Crystal  Symmetry  Functional  Spin magnetic moment of Yb [Bohr magnetons]  Spin magnetic moment of Cu [Bohr magnetons]
BaYb2CuO5  Pnma  B3LYP  0.98  0.67